We ran r2SCAN+rVV10 with HSE06 band edges on the BeO(10-10) (P6$_{3}$mc)/CaAl$_{4}$O$_{7}$(100) (C2/c) heterojunction and found that its valence offset (film less substrate) is 0.07 eV and its conduction offset (film less substrate) is 3.79 eV.
When VWZr$_{2}$ (R-3m) is calculated with PBEsol, the volume is 18.1 Å³/atom.
We ran r²SCAN on La(CN2)F (Cmcm) and found that its rms displacement along one axis at 0 K (La) is 0.034 Å, its rms displacement along one axis at 0 K (C) is 0.056 Å, its rms displacement along one axis at 0 K (N) is 0.061 Å and its rms displacement along one axis at 0 K (F) is 0.067 Å.
When NaBrF2 (R-3m) is calculated with HSE06, the volume is 18.5 Å³/atom.